Simulation summary

1. phosphoryl nitride (PON) (P2$_{1}$2$_{1}$2$_{1}$, orthorhombic): DFT-r2SCAN unit cell volume (Z = 24) 935.3 Å³
2. Ni$_{2}$Au$_{3}$CuSn$_{6}$ (P$\bar{3}$1c, trigonal): DFT-PBEsol conventional cell volume (Z = 2) 468.3 Å³
3. ferrous bromide (FeBr$_{2}$) (P$\bar{3}$m1, trigonal): DFT-HSE06 unit-cell volume 88.20 Å³, number of formula units Z 1
4. CaMg$_{3}$Au$_{4}$ (P4/mmm, tetragonal): DFT-PBEsol unit cell volume 150.0 Å³, number of atoms in the cell 8, volume per atom 18.75 Å³
5. Na$_{2}$Al$_{2}$S$_{3}$Se (C2, monoclinic): DFT-r2SCAN unit cell volume 373.9 Å³, number of formula units Z 2, volume per atom 23.37 Å³
6. La$_{2}$TaSbO$_{8}$ (I$\bar{4}$, tetragonal): DFT-HSE06 conventional cell volume 340.6 Å³, number of formula units Z 2, volume per atom 14.19 Å³
7. LuAu2In (Fm-3m): DFT (LDA) volume of the conventional unit cell (16 atoms) 307.4 Å³
8. In$_{4}$AlAs$_{5}$ (R3m, rhombohedral): DFT-PBEsol cell volume (hexagonal axes) 813.7 Å³, number of formula units Z 3
9. MgCdZn$_{2}$Se$_{2}$S$_{2}$ (C2, monoclinic): vdW-DF2 cell volume 409.2 Å³, number of formula units Z 2
10. C12H12CrO6 (R3): r²SCAN+rVV10 volume of the conventional unit cell (hexagonal axes, Z = 3) 883.8 Å³
11. In3Ga2P2As3 (C2): DFT-r2SCAN unit cell volume 499.3 Å³, number of formula units Z 2
12. ruthenium ditelluride (RuTe$_{2}$) (Pa$\bar{3}$, cubic): DFT-PBEsol unit cell volume (Z = 4) 262.0 Å³